Computed values

## Sr₄BiI₅ (space group C2/m), O-for-Bi substitution, at the chemical potential limit most favorable to the defect
r2SCAN+rVV10 with HSE06 band edges results
formation energy with Fermi level in mid gap: 1.41 eV

## ZnRuSbO₆ (space group P4₂nm)
r2SCAN meta-GGA results
highest phonon frequency: 785 cm-1
mean phonon frequency: 378 cm-1
Debye temperature of the mean phonon frequency: 726 K
widest phonon gap: 13 cm-1
zero point energy: 70.3 meV/atom
isochoric specific heat at 298 K: 0.436 J/(g K)

## CaLa₂MoO₆ (space group P2₁/c)
r2SCAN+U and HSE06 results
electronic permittivity: 4.48
ionic permittivity: 19.9
refractive index: 2.12
birefringence: 0.040
reflectance below the gap: 0.128
electronic polarisability: 18.0 Å³ per formula unit

## FrRb₂TaTe₄ (space group I-42m)
r2SCAN+rVV10 shifted to the HSE06 gap results
calculated onset above band gap: 0.05 eV
onset of direct absorption at 10 per μm: 2.51 eV
direct absorption at 589 nm: 1.4 per μm
efficiency of an ideal solar cell 0.5 μm thick by direct absorption: 20.8 %

## LaCoIn5 (space group P4/mmm)
r2SCAN meta-GGA results
rms displacement at 298 K (La, c): 0.083 Å
rms displacement at 298 K (La, perpendicular to c): 0.074 Å
rms displacement at 298 K (Co, c): 0.095 Å
rms displacement at 298 K (Co, perpendicular to c): 0.085 Å
rms displacement at 298 K (In, c): 0.101 Å
rms displacement at 298 K (In, perpendicular to c): 0.104 Å

## Sr₆IrPd (space group C2/m)
r2SCAN+rVV10 results
colour CIELAB (L*): 78
colour CIELAB (a*): -4
colour CIELAB (b*): 15
colour CIELAB (C*): 15

## Cd₂TaN₃ (space group C2/m), uniaxial [100] strain of +2.4%
GGA-PBEsol results
energy relative to the unstrained cell: 4.141 meV/atom
uniaxial stress, positive in tension: 4.335 GPa

## TaV(PO4)3 (space group R3c)
r2SCAN+U results
electrons per atom (filled shells, Ta 5d): 2.3
band centre from the valence band top (filled shells, Ta 5d): -5.96 eV
electrons per atom (filled shells, V 3d): 2.9
band centre from the valence band top (filled shells, V 3d): -3.92 eV
electrons per atom (filled shells, P 3p): 1.0
band centre from the valence band top (filled shells, P 3p): -6.41 eV

## amorphous La2Si2O7, Si on O's site
HSE06 hybrid DFT results
remark: this method missed its lab check; a learned potential made the glass
standard deviation over sites of the vertical level above valence band (charge +1 to +2): 0.67 eV
standard deviation over sites of the vertical level above valence band (charge +1 to 0): 0.40 eV
standard deviation over sites of the vertical level above valence band (charge 0 to +1): 0.17 eV
standard deviation over sites of the vertical level above valence band (charge -1 to 0): 0.59 eV
standard deviation over sites of the vertical level above valence band (charge -1 to -2): 0.42 eV
standard deviation over sites of the vertical level above valence band (charge -2 to -1): 0.47 eV

## Y5As4S (space group I4/m)
r2SCAN meta-GGA results
plasma frequency: 3.48 eV
rms Fermi velocity: 7.78 ×10⁵ m/s
resistivity times mean free path: 31.9 ×10⁻¹⁶ Ω m²
lowest plasma frequency: 3.43 eV
highest plasma frequency: 3.60 eV
resistivity times mean free path along best axis: 29.8 ×10⁻¹⁶ Ω m²

## Tl2MgSnTe4 (space group I-42m), temperature: 300
r2SCAN+rVV10 results
lattice thermal conductivity in its best direction at 300 K by the Boltzmann equation in r2SCAN: 0.57 W/(m K)
mean lattice thermal conductivity with one isotope of each element at 300 K by the Boltzmann equation in r2SCAN: 0.38 W/(m K)
share of the heat-carrying phonons' scattering that is by four-phonon collisions at 300 K by the Boltzmann equation in r2SCAN: 28.1 %
free path beyond which half of the heat is carried at 300 K by the Boltzmann equation in r2SCAN: 4.5 nm
lattice thermal conductivity along a at 300 K by the Boltzmann equation in r2SCAN: 0.28 W/(m K)
lattice thermal conductivity along b at 300 K by the Boltzmann equation in r2SCAN: 0.28 W/(m K)

## SnHfBr6 (space group C2/m)
PET-OMat-S+D3(BJ) (machine-learned potential) results
remark: without LO-TO splitting
top optical phonon: 199 cm⁻¹

## Y₅Rh₂In₄ (space group Pbam)
r2SCAN meta-GGA results
resistivity times mean free path along worst axis: 40.3 ×10⁻¹⁶ Ω m²

## Hf₄MnIn₃ (space group P4/mmm)
r2SCAN meta-GGA results
volume: 21 Å³ per atom

## LuSbTe (space group I4/mmm)
GGA-PBEsol results
lowest optical phonon at the zone centre (negative if imaginary): 39.18 cm⁻¹

## Ti₂CS (space group P6₃/mmc), (10-10) surface, terminated by S (out of Ti₂S) over 2 Ti (out of Ti₂S) and 2 C
r2SCAN meta-GGA results
tensile surface stress averaged over directions: 0.7 N/m